First-principles data

r2SCAN run on Al₂SSe₂ (I4₁md, #109), at 1 GPa finished: volume = 26.4 Å3/atom
PBEsol run on K₂PtC₆N₆ (P3̄1m, #162) finished: bulk elastic modulus = 16 GPa
HSE06 run on Au₃Sb₂F₁₈ (P2₁/c, #14) finished: max abs(m) in Au atomic spheres = 0.62 Bohr magnetons
r2SCAN+rVV10 run on Tc(0001) (P6₃/mmc) covered by Co₂MnGe(111) (Fm3̄m) finished: interface separation energy = 4.70 J m⁻², closest atomic contact across the interface = 2.34 angstrom, work function difference (Co₂MnGe minus Tc) = -0.51 eV
PBEsol run on HfIr₂In (I4/mmm, #139) finished: Debye characteristic temperature from elastic data = 323.2 K
HSE06 with spin–orbit coupling run on Ca₂MgBi₂ (Cmc2₁, #36), conduction electrons finished: maximum power factor per unit relaxation time (PF/τ) at room temperature = 4.0 ×10¹⁰ W/(m K² s)
r2SCAN+rVV10 run on Pd₃Sn(100) (Pm3̄m) covered by ScS(100) (Fm3̄m) finished: interface separation energy = 2.31 J m⁻², closest atomic contact across the interface = 2.54 angstrom, work function difference (ScS minus Pd₃Sn) = -2.23 eV
r2SCAN run on Cu₅As (Cmmm, #65) finished: maximum ρλ over the transport axes = 11.2 ×10⁻¹⁶ Ω m²
r2SCAN run on Ca2Pd4AgGa3 (P-4m2) finished: real dielectric function ε_1(633 nm) = -12, dielectric loss factor ε″ at 633 nm wavelength = 14
r2SCAN run on La₂FePdN (P4/mmm, #123) finished: volume = 20.3 Å3/atom
r2SCAN run on Zn₂₆PdO₂₇(001) slab (I4/mmm, #139) finished: VBM depth below vacuum = 5.29 eV
r2SCAN shifted to the HSE06 gap run on Tl₂IrF₆ (P3̄m1, #164) finished: refractive index in the long-wavelength limit = 1.84, ε_∞ = 3.37, index of refraction at 589 nm = 1.79, birefringence Δn at long wavelengths = 0.029, birefringence Δn at 589 nm = 0.121, direct absorption onset at α = 1 μm⁻¹ = 2.05 eV